We ran r2SCAN on Hf2ZrC2 (R-3m) and found that its distance between the nearest hafnium and carbon atoms is 2.24 angstrom and its distance between the nearest zirconium and carbon atoms is 2.38 angstrom.

We ran r2SCAN+rVV10 on Cu2O(SeO3)2 (Pba2) and found that its distance between the nearest selenium and oxygen atoms is 1.71 angstrom and its distance between the nearest copper and oxygen atoms is 1.81 angstrom.

When barium indate (Pmm2) is calculated with r2SCAN, the distance between the nearest indium and oxygen atoms is 2.03 angstrom and the distance between the nearest barium and oxygen atoms is 2.64 angstrom.

We ran r2SCAN on SrAcZn2 (Fm-3m) and found that its distance between the nearest actinium and zinc atoms is 3.37 angstrom and its distance between the nearest strontium and zinc atoms is 3.37 angstrom.

When Nb4MoGe3 (I4/mcm) is calculated with r2SCAN, the NN Ge–Ge separation is 2.55 angstrom, the NN Mo–Mo separation is 2.55 angstrom, the distance between the nearest molybdenum and germanium atoms is 2.66 angstrom and the distance between the nearest niobium and germanium atoms is 2.69 angstrom.

We ran r2SCAN on Al7BN8 (Cm) and found that its distance between the nearest boron and nitrogen atoms is 1.63 angstrom and its distance between the nearest aluminum and nitrogen atoms is 1.84 angstrom.

When YSc2Ni (Cmcm) is calculated with r2SCAN, the distance between the nearest scandium and nickel atoms is 2.60 angstrom and the distance between the nearest yttrium and nickel atoms is 2.81 angstrom.

We ran r2SCAN on CrB-type niobium monoboride (Cmcm) and found that its NN B–B separation is 1.88 angstrom and its distance between the nearest niobium and boron atoms is 2.41 angstrom.

When KCu4Cl7 (Pmn21) is calculated with r2SCAN+U+rVV10, the distance between the nearest copper and chlorine atoms is 2.21 angstrom and the distance between the nearest potassium and chlorine atoms is 3.29 angstrom.

When Zr2Te3 (C2/m) is calculated with r2SCAN+rVV10, the distance between the nearest zirconium and tellurium atoms is 2.85 angstrom.

We ran r2SCAN on Pd8Si2S (C2/m) and found that its distance between the nearest palladium and silicon atoms is 2.34 angstrom and its distance between the nearest palladium and sulfur atoms is 2.48 angstrom.

We ran r2SCAN on TiMn3Rh4 (P4/mmm) and found that its distance between the nearest titanium and rhodium atoms is 2.61 angstrom and its distance between the nearest manganese and rhodium atoms is 2.62 angstrom.